DFT results

[r²SCAN] Ti6Ge5 in Ibam, no. 72, 600 K: phonon frequency below which 50% of the heat is carried for a grain size of 100 nm = 83 cm^-1, phonon frequency below which 90% of the heat is carried for a grain size of 100 nm = 214 cm^-1
[r²SCAN] Er3Au3Sb4 in I-43d, no. 220, 600 K: phonon frequency below which 50% of the heat is carried for a grain size of 100 nm = 28 cm^-1, phonon frequency below which 90% of the heat is carried for a grain size of 100 nm = 77 cm^-1
[r²SCAN] Ca2ZrTiGe2O10 in P-1, no. 2, 300 K: phonon frequency below which 50% of the heat is carried for a grain size of 100 nm = 96 cm^-1, phonon frequency below which 90% of the heat is carried for a grain size of 100 nm = 418 cm^-1
[r²SCAN+U] MnSbO4 in Cmmm, no. 65, 600 K: phonon frequency below which 50% of the heat is carried for a grain size of 100 nm = 145 cm^-1, phonon frequency below which 90% of the heat is carried for a grain size of 100 nm = 335 cm^-1
[r²SCAN] BiZrTaO6 in P-31c, no. 163, 300 K: phonon frequency below which 50% of the heat is carried for a grain size of 100 nm = 138 cm^-1, phonon frequency below which 90% of the heat is carried for a grain size of 100 nm = 415 cm^-1
[r²SCAN+U] Cr2UO6 in P-31m, at 600 K: phonon frequency below which 50% of the heat is carried for a grain size of 100 nm = 101 cm^-1, phonon frequency below which 90% of the heat is carried for a grain size of 100 nm = 308 cm^-1
[r²SCAN] Ca3Ga2P4 in C2/c, at 600 K: phonon frequency below which 50% of the heat is carried for a grain size of 100 nm = 53 cm^-1, phonon frequency below which 90% of the heat is carried for a grain size of 100 nm = 197 cm^-1